Computed values

1. Pn-3m SiC2N4(100) on I4/mmm Ba2ZrO4(001): r2SCAN+rVV10 shortest distance across the interface 1.58 Å
2. hexagonal CaAg3B [P-6m2, hexagonal]: WC+SOC mean density of states in a window of roughly ±0.2 eV centred on EF 0.401 states/eV per atom
3. monoclinic EuMnI4 [P2/m, monoclinic]: HSE06 largest sphere-integrated Eu moment magnitude 6.94 Bohr magnetons, largest sphere-integrated Mn moment magnitude 4.66 Bohr magnetons
4. triclinic SnBSe3 [P1, triclinic], T = 600 K: r2SCAN+rVV10 median group velocity vg of the heat carriers in the direction of maximum thermal conductivity 1.5 km s⁻¹, median τ of heat-carrying phonons along the κ_max direction 8.1 ps
5. monoclinic K2Co(HPO3)2·2H2O [C2/m, monoclinic]: r2SCAN+U mean K on-site force constant 43 N/m, mean Co on-site force constant 183 N/m, mean H on-site force constant 226 N/m, mean P on-site force constant 980 N/m, mean O on-site force constant 385 N/m
6. TlCuScS3 [P21/m]: r2SCAN optical reflectivity R at 450 nm 29 %, optical reflectivity R at 550 nm 19 %, optical reflectivity R at 633 nm 21 %, optical reflectivity R at 650 nm 20 %
7. tetragonal CdSnZn2Te4 [I-4, tetragonal]: HSE06 theoretical band gap Eg 0.89 eV
8. Cmcm V2B3(111) on R-3m Bi2Te3(0001): r2SCAN+rVV10 shortest distance across the interface 2.28 Å